Simulation summary

NaCl-type indium(III) arsenide; MACE-MPA-0 (machine-learned potential); volume of the conventional unit cell 187.2 Å³; number of formula units Z 4; volume per atom 23.40 Å³
Mg₂Sn₃O₅ (space group R3m, No. 160); SevenNet-0+D3(BJ) (machine-learned potential); unit cell volume (hexagonal axes) 462.9 Å³; number of atoms in the cell 30; volume per atom 15.43 Å³
Na₂ThSb₂ (space group P3̄m1, No. 164); r2SCAN+SOC; unit cell volume 158.5 Å³; number of formula units Z 1
Al₃O₄ (space group C2/c, No. 15); r²SCAN; volume of the unit cell 504.6 Å³; number of formula units Z 8
In₂TeS (space group Ima2, No. 46); HSE06; volume of the conventional unit cell 479.7 Å³; number of formula units Z 4
ScNi₄Si (space group Cccm, No. 66); r²SCAN; unit cell volume 300.2 Å³; number of atoms in the cell 24
Au2CrO2 (space group P-3m1); CHGNet 0.3.0 (machine-learned potential); unit cell volume (5 atoms) 69.03 Å³
Hg₂VO₃ (space group P1̄, No. 2); r²SCAN; unit cell volume (Z = 2) 199.8 Å³; volume per atom 16.65 Å³
InSe (space group Pnnm); r2SCAN+rVV10; conventional cell volume (Z = 4) 210.5 Å³
NiCu₅ (space group R32, No. 155); PBEsol; volume of the unit cell (hexagonal axes, Z = 3) 200.4 Å³
Pb₅Hg₂Pd₄Se₅ (space group P4/mmm, No. 123); r²SCAN; unit cell volume (16 atoms) 392.6 Å³; volume per atom 24.54 Å³
Na₂CdSn (space group P6₃/mmc, No. 194); optB86b-vdW; cell volume (Z = 2) 217.2 Å³
BaZnF₄ (barium zinc fluoride) (space group Cmc2₁, No. 36); r²SCAN; unit cell volume (24 atoms) 355.7 Å³; volume per atom 14.82 Å³
Ni2TiSn (space group Fm-3m); r²SCAN; conventional cell volume 224.3 Å³; number of formula units Z 4
cubic Heusler Ni₂MnGa; CHGNet 0.3.0 (machine-learned potential); conventional cell volume 194.0 Å³; number of formula units Z 4
Cu₄Au₂Ga (space group Cmmm, No. 65); r²SCAN; cell volume 200.3 Å³; number of formula units Z 2